Nb6IrCo (I4/mmm) was studied in PET-OMat-S (machine-learned potential), where its bulk modulus equals 188 GPa. Within r2SCAN+rVV10, YPoI (Pmmn) is found to have an energy above hull of 10 meV/atom, a cohesive energy of 4.21 eV/atom, a density of 5.99 g/cm³ and a formation energy with spin-orbit coupling of -1.386 eV/atom.